Calculated properties

## MgVRh intermetallic in P4/nmm
r2SCAN meta-GGA results
d$_{NN}$(V–Rh): 2.54 Å
d$_{NN}$(Mg–Rh): 2.75 Å

## Cs$_{3}$KAu$_{2}$Bi$_{2}$ intermetallic in Pm
r2SCAN+rVV10 results
d$_{NN}$(Au–Bi): 2.73 Å
d$_{NN}$(K–Au): 3.52 Å
d$_{NN}$(Cs–Au): 3.63 Å

## gallium protactinium telluride (GaPaTe) in I4/mmm
r2SCAN+rVV10 results
shortest Ga–Ga distance: 2.95 Å
d$_{NN}$(Ga–Pa): 2.99 Å
d$_{NN}$(Pa–Te): 3.10 Å

## C18H12BeN2O2S2 in Aea2
r2SCAN+rVV10 results
d$_{NN}$(H–C): 1.08 Å
d$_{NN}$(C–O): 1.31 Å
d$_{NN}$(N–C): 1.33 Å
shortest C–C distance: 1.36 Å
d$_{NN}$(Be–O): 1.58 Å
d$_{NN}$(C–S): 1.72 Å

## thallium lanthanum iron oxide (TlLa$_{2}$FeO$_{6}$) in P2$_{1}$/c
r2SCAN+U results
d$_{NN}$(Fe–O): 2.02 Å
d$_{NN}$(Tl–O): 2.26 Å
d$_{NN}$(La–O): 2.38 Å

## calcium ruthenium silicide (Ca$_{3}$Ru$_{4}$Si$_{4}$) in I$\bar{4}$3m
r2SCAN meta-GGA results
d$_{NN}$(Ru–Si): 2.34 Å
d$_{NN}$(Ca–Si): 3.03 Å

## NiW$_{3}$(PO$_{4}$)$_{6}$ in P1
r2SCAN+U results
d$_{NN}$(P–O): 1.47 Å
d$_{NN}$(W–O): 1.88 Å
d$_{NN}$(Ni–O): 2.02 Å

## YMg$_{2}$Pt intermetallic in Cmcm
r2SCAN meta-GGA results
d$_{NN}$(Mg–Pt): 2.76 Å
d$_{NN}$(Y–Pt): 2.94 Å

## CaMgCdF6 in P42nm
r2SCAN meta-GGA results
d$_{NN}$(Mg–F): 2.00 Å
d$_{NN}$(Cd–F): 2.21 Å
d$_{NN}$(Ca–F): 2.23 Å

## strontium thorium vanadium oxide (SrThV$_{2}$O$_{8}$) in I$\bar{4}$m2
r2SCAN meta-GGA results
d$_{NN}$(V–O): 1.71 Å
d$_{NN}$(Th–O): 2.41 Å
d$_{NN}$(Sr–O): 2.48 Å

## potassium bismuth sulfide (KBi$_{4}$S$_{6}$) in Cmcm
r2SCAN+rVV10 results
d$_{NN}$(Bi–S): 2.59 Å
d$_{NN}$(K–S): 3.09 Å

## strontium gold gallium silicide (Sr$_{2}$Au$_{4}$Ga$_{3}$Si) in P$\bar{4}$m2
r2SCAN meta-GGA results
d$_{NN}$(Au–Ga): 2.59 Å
d$_{NN}$(Au–Si): 2.59 Å
d$_{NN}$(Sr–Ga): 3.41 Å

## TaRu2Pt in P4/mmm
r2SCAN meta-GGA results
d$_{NN}$(Ru–Pt): 2.75 Å
d$_{NN}$(Ta–Ru): 2.75 Å

## TiCrAl$_{6}$ intermetallic in P4/mmm
r2SCAN meta-GGA results
shortest Al–Al distance: 2.70 Å
d$_{NN}$(Cr–Al): 2.70 Å
d$_{NN}$(Ti–Al): 2.70 Å

## barium calcium cadmium selenide (BaCaCdSe$_{3}$) in Cmcm
r2SCAN+rVV10 results
d$_{NN}$(Cd–Se): 2.60 Å
d$_{NN}$(Ca–Se): 2.97 Å
d$_{NN}$(Ba–Se): 3.28 Å

## bismuth manganese tin selenide (BiMnSn$_{2}$Se$_{5}$) in Cmc2$_{1}$
r2SCAN+rVV10 results
d$_{NN}$(Mn–Se): 2.44 Å
d$_{NN}$(Sn–Se): 2.70 Å
d$_{NN}$(Bi–Se): 2.78 Å

## Li$_{2}$Ba$_{2}$AsP in P$\bar{6}$m2
r2SCAN+rVV10 results
d$_{NN}$(Li–As): 2.63 Å
d$_{NN}$(Li–P): 2.63 Å
d$_{NN}$(Ba–P): 3.40 Å

## Rh2AuAl in P4/mmm
r2SCAN meta-GGA results
d$_{NN}$(Rh–Al): 2.53 Å
d$_{NN}$(Rh–Au): 2.84 Å

## barium silver phosphide (Ba$_{6}$Ag$_{2}$P) in P2$_{1}$/c
r2SCAN meta-GGA results
d$_{NN}$(Ba–P): 3.12 Å
d$_{NN}$(Ba–Ag): 3.43 Å

## Ba5Sb5As2 in C2/m
r2SCAN+rVV10 results
d$_{NN}$(Sb–As): 2.71 Å
shortest Sb–Sb distance: 3.07 Å
d$_{NN}$(Ba–As): 3.41 Å
d$_{NN}$(Ba–Sb): 3.46 Å

## MnPd7Au4 in P-1
r2SCAN meta-GGA results
d$_{NN}$(Mn–Pd): 2.76 Å
shortest Pd–Pd distance: 2.77 Å
d$_{NN}$(Pd–Au): 2.79 Å

## K$_{3}$AsO$_{3}$S in R3c
r2SCAN meta-GGA results
d$_{NN}$(As–O): 1.69 Å
d$_{NN}$(As–S): 2.20 Å
d$_{NN}$(K–O): 2.68 Å

## olivine Cd$_{2}$GeO$_{4}$
r2SCAN meta-GGA results
d$_{NN}$(Ge–O): 1.74 Å
d$_{NN}$(Cd–O): 2.25 Å

## YbZrSi$_{2}$O$_{7}$ in C2
r2SCAN meta-GGA results
d$_{NN}$(Si–O): 1.62 Å
d$_{NN}$(Zr–O): 2.09 Å
d$_{NN}$(Yb–O): 2.28 Å

## SrIrGa$_{3}$ intermetallic in Cmcm
r2SCAN meta-GGA results
d$_{NN}$(Ir–Ga): 2.42 Å
d$_{NN}$(Sr–Ga): 3.22 Å

## niter (KNO$_{3}$)
r2SCAN meta-GGA results
d$_{NN}$(N–O): 1.25 Å
d$_{NN}$(K–O): 2.81 Å

## calcium cobalt phosphide (Ca$_{3}$Co$_{4}$P$_{4}$) in I$\bar{4}$3m
r2SCAN meta-GGA results
d$_{NN}$(Co–P): 2.18 Å
d$_{NN}$(Ca–P): 2.85 Å

## barium indium selenide (BaInSe$_{2}$) in P2$_{1}$/c
r2SCAN+rVV10 results
d$_{NN}$(In–Se): 2.75 Å
d$_{NN}$(Ba–Se): 3.24 Å

## Y2Ru5SnB2 in P4/mbm
r2SCAN meta-GGA results
d$_{NN}$(Ru–B): 2.23 Å
d$_{NN}$(Ru–Sn): 2.76 Å
d$_{NN}$(Y–B): 2.78 Å

## BiAsO4 in Pmn21
r2SCAN meta-GGA results
d$_{NN}$(As–O): 1.67 Å
d$_{NN}$(Bi–O): 2.29 Å

## La2Zn3 in Cmcm
r2SCAN meta-GGA results
shortest Zn–Zn distance: 2.64 Å
d$_{NN}$(La–Zn): 3.17 Å

## C2H9AgN2O2 in P21/c
r2SCAN+rVV10 results
d$_{NN}$(N–H): 1.02 Å
d$_{NN}$(C–H): 1.09 Å
d$_{NN}$(C–O): 1.26 Å
d$_{NN}$(Ag–N): 2.12 Å